- ZrPbSi2Se6 in P312, start: r²SCAN, carriers: holes: G0W0@r2SCAN, with spin-orbit coupling where it matters, averaged at 300 K, over all directions G₀W₀ mean hole effective mass m_h* 0.68 mₑ